{"compound": "V2Re2Mo3", "space_group": "C2/m", "method": "AM05", "remark": "doubtful: it includes the strain energy of another functional's geometry", "E_form [eV/atom]": -0.14}
{"compound": "TiGeO4", "space_group": "P21212", "method": "GGA-PBEsol", "E_form [eV/atom]": -2.40}
{"compound": "KHC2O", "space_group": "P-1", "method": "r²SCAN+rVV10", "E_form [eV/atom]": -0.84}
{"compound": "GeSn2Se6", "space_group": "C2/m", "method": "MACE-MPA-0 (machine-learned potential)", "remark": "doubtful: it includes the strain energy of another functional's geometry", "E_form [eV/atom]": -0.26}
{"compound": "ordered Rb0.5K0.5O", "space_group": "C2/c", "method": "GGA-PBEsol", "E_form [eV/atom]": -1.08}
{"compound": "Pd0.733Zn0.267Cu", "space_group": "Pm-3m", "system": "random substitutional alloy", "method": "r2SCAN meta-GGA", "remark": "The cell didn't keep the structure that is given, since its atoms lie 0.32 Å (rms) from their sites and it was strained by 10%, so its values are those of a distorted form", "E_form [eV/atom]": -0.18}
{"compound": "Al2SnO4", "space_group": "Ama2", "method": "r2SCAN meta-GGA", "E_form [eV/atom]": -2.68}
{"compound": "ZrCoPtZn", "space_group": "F-43m", "method": "r2SCAN meta-GGA", "E_form [eV/atom]": -0.62}
{"compound": "YIn5Bi2O14", "space_group": "C2/m", "method": "SevenNet-0 (machine-learned potential)", "E_form [eV/atom]": -1.54}
{"compound": "In2Al3As2Sb3", "space_group": "R3m", "method": "SevenNet-0 (machine-learned potential)", "E_form [eV/atom]": -0.22}
{"compound": "ordered Cd0.25Hg0.75S", "space_group": "R3m", "method": "PET-OMAD-S+D3(BJ) (machine-learned potential)", "E_form [eV/atom]": -0.34}
{"compound": "Zr4P", "space_group": "Pm-3m", "method": "RPA@r²SCAN", "E_form [eV/atom]": -0.33}
{"compound": "Cs4Na2BiSb", "space_group": "P-6m2", "method": "r²SCAN+rVV10", "E_form [eV/atom]": -0.55}
{"compound": "Co3GaGe2", "space_group": "P6/mmm", "method": "MS-B86bl", "remark": "doubtful: it includes the strain energy of another functional's geometry", "E_form [eV/atom]": -0.28}
{"compound": "YScO3", "space_group": "R3c", "method": "r²SCAN+D3(BJ)", "E_form [eV/atom]": -3.89}
{"compound": "ZnCd2Ge3As6", "space_group": "C2", "method": "vdW-DF-cx", "remark": "doubtful: it includes the strain energy of another functional's geometry", "E_form [eV/atom]": 0.00}